Simulation summary

formula, symmetry, case, theory, remark, result
Al2 Ga1 Y8, P-1, -, DFT (r2SCAN), -, density of states N(E) averaged over approximately EF ± 0.4 eV 0.963 states/eV per atom
Sn1 Ta2 V3, P63/mmc, "neutral Ta-on-Sn antisite defect (Ta_{Sn}), 36 atoms per supercell", r²SCAN+SOC, -, density of states N(E) averaged over approximately EF ± 0.4 eV 0.957 states/eV per atom
B1 Co1 Ni1, Aem2, -, DFT (PBEsol), -, density of states N(E) averaged over approximately EF ± 0.4 eV 1.005 states/eV per atom; spin polarization P close to the Fermi level -24.92 %; maximum local spin moment 0.618 Bohr magnetons
Sc6Sb2As3Te, C2/m, -, optB88-vdW, -, density of states N(E) averaged over approximately EF ± 0.4 eV 0.311 states/eV per atom
Cd6 Cu1 In1 O8, P-42m, -, hybrid DFT (HSE06), -, density of states N(E) averaged over approximately EF ± 0.4 eV 0.098 states/eV per atom; spin polarization P close to the Fermi level -32.47 %; maximum local spin moment 0.749 Bohr magnetons
Ni1 Ru1 Y2, Fm-3m, "neutral Y vacancy (V_{Y}), 32 atoms per supercell", hybrid DFT (HSE06), -, density of states N(E) averaged over approximately EF ± 0.4 eV 0.450 states/eV per atom
Al1 Ba2, I4/mmm, "Pb replacing Al (Pb_{Al}), substituted fraction x = 1/9", DFT (PBEsol), -, density of states N(E) averaged over approximately EF ± 0.4 eV 0.870 states/eV per atom
CoPtNi2, I-4m2, "neutral Co vacancy, 32-atom cell", r²SCAN+rVV10, "doubtful: the cells may be in different spin or electronic states, so their differences needn't come from the stated change", density of states N(E) averaged over approximately EF ± 0.4 eV 0.891 states/eV per atom; spin polarization P close to the Fermi level -68.72 %; total spin moment ms of the cell 30.44 Bohr magnetons; maximum local spin moment 2.164 Bohr magnetons
Ga1 Ni1 Pt2, P4/mmm, -, DFT (PBEsol), -, density of states N(E) averaged over approximately EF ± 0.4 eV 0.827 states/eV per atom
Ag1 Al5, P4/mmm, "neutral Al vacancy (V_{Al}) (site 3 of 3), 24 atoms per supercell", OFR2, -, density of states N(E) averaged over approximately EF ± 0.4 eV 0.392 states/eV per atom
Cu1 Mn1 Zr2, Immm, -, WC, -, density of states N(E) averaged over approximately EF ± 0.4 eV 0.909 states/eV per atom
MnCo2Al2Ga2, F222, -, DFT (r2SCAN), doubtful, density of states N(E) averaged over approximately EF ± 0.4 eV 0.436 states/eV per atom; spin polarization P close to the Fermi level -5.00 %; maximum local spin moment 2.820 Bohr magnetons
Ti10SiGe, C2/m, -, hybrid DFT (HSE06), -, density of states N(E) averaged over approximately EF ± 0.4 eV 0.721 states/eV per atom
Ir1 Rh6 Sc1, Fm-3m, "Zr replacing Sc (Zr_{Sc}), substituted fraction x = 1/4", r²SCAN+SOC, -, density of states N(E) averaged over approximately EF ± 0.4 eV 0.884 states/eV per atom
Ir2 Nb3 Ti3, R32, "neutral Nb-on-Ir antisite defect (Nb_{Ir}), 32 atoms per supercell", DFT (PBEsol), -, density of states N(E) averaged over approximately EF ± 0.4 eV 0.928 states/eV per atom
Ge2Sn3Si2C, Amm2, -, DFT (r2SCAN), -, density of states N(E) averaged over approximately EF ± 0.4 eV 0.237 states/eV per atom; highest phonon frequency at q = 0 for the cell used in the calculation 499.7 1/cm